| Crystal | Symmetry | Method | Remark | Result |
|---|---|---|---|---|
| NaLiNb<sub>2</sub>O<sub>6</sub> | R32 | SevenNet-0 (machine-learned potential) | - | unit cell volume (hexagonal axes) 355.0 Å³; number of atoms in the cell 30; volume per atom 11.83 Å³ |
| Y<sub>5</sub>Al<sub>2</sub>O<sub>2</sub> | Imma | DFT-r2SCAN | - | unit cell volume (Z = 4) 821.9 Å³ |
| HfZrCo<sub>2</sub>Zn | Imm2 | DFT-PBEsol | doubtful: it relaxed to a cell whose proportions differ from the given one's by over 8% | unit cell volume (10 atoms) 150.7 Å³ |
| MgNi<sub>3</sub>B<sub>2</sub> | Cccm | DFT-r2SCAN | - | unit cell volume 237.1 Å³; number of formula units Z 4; volume per atom 9.880 Å³ |
| rock-salt cadmium(II) selenide | - | DFT-HSE06 | - | unit cell volume (8 atoms) 183.9 Å³ |
| Mg<sub>3</sub>Pd<sub>7</sub>As<sub>4</sub> | C2/m | DFT-r2SCAN | - | unit cell volume 465.4 Å³; number of formula units Z 2 |
| B2 TiFe | - | DFT-r2SCAN | - | unit cell volume 25.36 Å³; number of atoms in the cell 2 |
| ScCr2Ge2 | I4/mmm | optB88-vdW | - | unit cell volume (10 atoms) 163.1 Å³ |